Computed values

[DFT (r2SCAN)] SrNiZn3 in Cmcm: ΔHf = -0.20 eV per atom
[r²SCAN+rVV10] C5H7NO in P21/c: ΔHf = -0.26 eV per atom
[r²SCAN+rVV10] SrGeI4 in C2/m: ΔHf = -1.10 eV per atom
[hybrid DFT (HSE06)] FeNiAs in P-62m (remark: not the ground state): ΔHf = -0.28 eV per atom
[DFT-LDA] Ga5Al2PAs6 in R3m (remark: doubtful: it includes the strain energy of another functional's geometry): ΔHf = -0.36 eV per atom
[hybrid DFT (HSE06)] ZnVN2 in R-3m: ΔHf = -0.35 eV per atom
[r²SCAN+rVV10] Cs3FeS3 in Cmce: ΔHf = -1.23 eV per atom
[r²SCAN+rVV10] Na2LiBr3 in C2/m: ΔHf = -1.77 eV per atom
[DFT (r2SCAN)] Ca2La in Cmcm: ΔHf = 0.02 eV per atom
[rVV10] octachloronaphthalene in P21/c: ΔHf = -0.12 eV per atom
[DFT (r2SCAN)] Hf6PtSe2 in P-62m: ΔHf = -0.75 eV per atom
[r²SCAN+U] BaMgCoF6 in C2/c: ΔHf = -3.45 eV per atom
[r²SCAN+rVV10] Cs2EuNb6Br18 in R-3: ΔHf = -1.40 eV per atom
[AM05] Na3Ba3P2Sb in P-62m (remark: doubtful: it includes the strain energy of another functional's geometry): ΔHf = -0.77 eV per atom
[DFT (r2SCAN)] ScMnFeSi2 in I-4m2: ΔHf = -0.57 eV per atom
[DFT (r2SCAN)] GdAlNb2O6 in C2/m: ΔHf = -3.08 eV per atom
[r²SCAN+rVV10] ZnIn2SeS3 in P2/m: ΔHf = -0.80 eV per atom
[SevenNet-l3i5 (machine-learned potential)] Fe4IrAl5 in P4/mmm: ΔHf = -0.50 eV per atom
[r²SCAN+rVV10] Sr6AuN in C2/m: ΔHf = -0.42 eV per atom
[DFT (r2SCAN)] CoSi3 in P-3m1: ΔHf = -0.21 eV per atom
[DFT (r2SCAN)] KHTe in P21/m: ΔHf = -0.64 eV per atom
[DFT (r2SCAN)] Zn3Cr3O8 in R-3m: ΔHf = -2.07 eV per atom
[r²SCAN+U] NaScNp2O8 in Cmmm: ΔHf = -3.01 eV per atom
[hybrid DFT (HSE06)] SnSi2O6 in C2/c: ΔHf = -2.43 eV per atom